Simulation summary

When HfTi3SiC2 [Cmcm] is calculated with r2SCAN meta-GGA, the unit-cell volume is 374.7 Å³ and the number of formula units Z is 4.
When V2GeN [P63/mmc] is calculated with r2SCAN meta-GGA, the volume of the conventional unit cell is 95.20 Å³, the number of formula units Z is 2 and the volume per atom is 11.90 Å³.
When Mg$_2$TlAlBr$_8$ [Cmmm, #65] is calculated with PET-MAD-S 1.6 (machine-learned potential), the unit cell volume is 710.8 Å³ and the number of formula units Z is 2.
When HfTiCoIn [P4mm] is calculated with PET-OMat-S (machine-learned potential), the unit cell volume is 69.91 Å³ and the number of atoms in the cell is 4.
We ran rVV10 on MnCo$_3$ [P$\bar{6}$m2, #187] (remark: doubtful) and found that its unit-cell volume is 43.30 Å³ and its number of formula units Z is 1.
We ran r2SCAN meta-GGA on LiAgGa$_2$Se$_4$ [I$\bar{4}$, #82] and found that its cell volume is 385.8 Å³ and its number of atoms in the cell is 16.
We ran r2SCAN+rVV10 on CdGa$_2$SiAs$_4$ [I$\bar{4}$2m, #121] and found that its volume of the unit cell (Z = 2) is 369.6 Å³.
When Ta2VW6As [P4/nmm] is calculated with r2SCAN meta-GGA, the unit cell volume (Z = 2) is 322.4 Å³.